| Compound | Space group | Case | Functional | Result |
|---|---|---|---|---|
| CaRh2Si2 | I4/mmm | neutral Si vacancy, Si-rich | DFT-r2SCAN | unrelaxed formation energy 3.53 eV; change of net moment 0.0 μB |
| Ti3GaC2 | P63/mmc | neutral Ti vacancy, site 4f at 1/3 2/3 0.13, Ti-rich | DFT-r2SCAN | unrelaxed formation energy 6.07 eV; change of net moment 0.0 μB |
| delafossite CuScO2 | R-3m | neutral Sc vacancy, Sc-rich | DFT-r2SCAN | unrelaxed formation energy 12.57 eV; change of net moment 3 μB |
| Cs5U2S4ICl8 | Immm | neutral Cs vacancy, site 2a at 0 0 0, Cs-rich | r2SCAN+rVV10 | unrelaxed formation energy 4.10 eV |
| Mg₃Nb₂O₈ | Cmce, orthorhombic | neutral V(Nb) center, under niobium-rich conditions | DFT-r2SCAN | unrelaxed formation energy 17.89 eV; change of net moment 1 μB |